Simulation summary

r²SCAN run on CaMoO₃ (space group #62) finished: volume of the unit cell = 236.8 Å³, number of formula units Z = 4
r2SCAN+rVV10 run on CuF₄Sc₂Te₂ (space group #99) finished: volume of the unit cell = 1085 Å³, number of formula units Z = 6
rev-vdW-DF2 run on BeCo₂Fe (space group #225) finished: volume of the unit cell (16 atoms) = 158.5 Å³, volume per atom = 9.909 Å³
r²SCAN run on ordered Mg₀.₂Zn₀.₄Hg₀.₄Se₀.₄Te₀.₆ (space group #1) finished: volume of the unit cell (20 atoms) = 595.3 Å³
MACE-MPA-0 (machine-learned potential) run on La2ScLuO6 (space group P4/mmm) finished: volume of the unit cell = 143.0 Å³, number of atoms in the cell = 10
r2SCAN+rVV10 run on CLa₂O₅ (space group #8) finished: volume of the unit cell (16 atoms) = 223.7 Å³
HSE run on Nd₂O₁₁Te₄ (space group #15) finished: volume of the unit cell (68 atoms) = 1067 Å³
r²SCAN run on Na₂O₆PtSe₂ (space group #12) finished: volume of the unit cell (22 atoms) = 347.8 Å³, volume per atom = 15.81 Å³
HSE run on CaO₁₀SrTi₄ (space group #1) finished: volume of the unit cell = 209.1 Å³, number of formula units Z = 1
SevenNet-l3i5 (machine-learned potential) run on Ti3Ir2NiInAl2 (space group Amm2) finished: volume of the unit cell (Z = 2) = 275.8 Å³
MACE-MPA-0 (machine-learned potential) run on Ca3InGa (space group Cmcm) finished: volume of the unit cell = 599.4 Å³, number of atoms in the cell = 20
optB88-vdW run on CS₂ (space group #136) finished: volume of the unit cell (6 atoms) = 155.9 Å³